DFT results

Calculations on hexagonal PdK2O3 (P63/mcm, #193) with r²SCAN+SOC yield a spin splitting of the valence band of 0.00 meV, an α (VB spin splitting) of 0.00 eV Å, a SOC-induced conduction-band spin splitting of 0.00 meV and a SOC-induced spin-splitting parameter α (conduction band) of 0.00 eV Å.